Simulation summary

PtVSi [P63/mmc]; CHGNet 0.3.0 (machine-learned potential); cell volume (Z = 2) 84.14 Å³
Zr2CO [R-3m, No. 166]; r²SCAN; unit cell volume (hexagonal axes, Z = 3) 151.9 Å³
ordered GaAsS0.5Te2.5 [R3m, No. 160]; rVV10; volume of the unit cell (hexagonal axes) 820.8 Å³; number of atoms in the cell 30
ordered Sr0.5Ca0.5Co2N2 [I422, No. 97]; vdW-DF3-opt1; cell volume 282.8 Å³; number of atoms in the cell 20
La2PdCoSi4 [Amm2]; MACE-MPA-0 (machine-learned potential); unit cell volume (Z = 2) 301.7 Å³
anhydrous phase B (Mg14Si5O24); PET-MAD-S 1.6+D3(BJ) (machine-learned potential); cell volume (86 atoms) 826.5 Å³; volume per atom 9.611 Å³
CoScZrO5 [P2_1/c, No. 14]; r2SCAN+U; unit cell volume 340.8 Å³; number of atoms in the cell 32
VNbC2 [P4/mmm]; GGA-PBE; cell volume V 41.06 Å³; number of atoms in the cell 4